DFT results

r2SCAN meta-GGA run on hexagonal HfIr₃B₄ (space group #176) finished: energy above hull = 20 meV/atom, cohesive energy = 7.12 eV/atom, states at Fermi level = 0.29 per eV per atom, unenhanced Sommerfeld coefficient = 5.52 mJ/(mol K²), density = 15.2 g/cm³, formation energy with spin-orbit coupling = -0.544 eV/atom
r2SCAN+U run on quadruple perovskite YCu₃Co₄O₁₂ finished: isochoric heat capacity (50 K) = 22 J/(mol K), isochoric heat capacity (100 K) = 106 J/(mol K), isochoric heat capacity (200 K) = 258 J/(mol K), isochoric heat capacity (298 K) = 350 J/(mol K), isochoric heat capacity (600 K) = 452 J/(mol K), isochoric heat capacity (1000 K) = 480 J/(mol K)
r2SCAN meta-GGA run on Ba3Ir2Ga4 (space group C2/m) finished: energy above hull = 79 meV/atom, cohesive energy = 4.02 eV/atom, states at Fermi level = 0.60 per eV per atom, unenhanced Sommerfeld coefficient = 12.69 mJ/(mol K²), density = 7.57 g/cm³, formation energy with spin-orbit coupling = -0.489 eV/atom
r2SCAN meta-GGA run on Hf6Ge2B (space group P-62m) finished: energy above hull = 24 meV/atom, cohesive energy = 6.42 eV/atom, states at Fermi level = 0.41 per eV per atom, unenhanced Sommerfeld coefficient = 8.64 mJ/(mol K²), density = 12.44 g/cm³, formation energy with spin-orbit coupling = -0.635 eV/atom
r2SCAN meta-GGA run on trigonal MnFe (space group #164) finished: energy above hull = 181 meV/atom, cohesive energy = 3.77 eV/atom, states at Fermi level = 0.86 per eV per atom, unenhanced Sommerfeld coefficient = 4.04 mJ/(mol K²), density = 6.88 g/cm³
r2SCAN meta-GGA run on cubic Rh₃Pt (space group #221) finished: energy above hull = 3 meV/atom, cohesive energy = 5.52 eV/atom, states at Fermi level = 1.47 per eV per atom, unenhanced Sommerfeld coefficient = 13.88 mJ/(mol K²), density = 14.83 g/cm³, formation energy with spin-orbit coupling = -0.026 eV/atom
r2SCAN meta-GGA run on monoclinic CsCaZnF₆ (space group #12) finished: energy above hull = 41 meV/atom, cohesive energy = 4.02 eV/atom, states at Fermi level = 0.23 per eV per atom, unenhanced Sommerfeld coefficient = 4.77 mJ/(mol K²), density = 3.95 g/cm³
r2SCAN meta-GGA run on InGa2PAs2 (space group Cm) finished: lowest optical phonon at the zone centre (negative if imaginary) = 66.22 cm⁻¹, mean linear thermal expansion coefficient at 300 K = 5.489 10⁻⁶/K, mean Grüneisen parameter at 300 K = 0.725, heat capacity at constant pressure at 300 K = 138.30 J/(mol K), entropy at 298.15 K = 194.22 J/(mol K)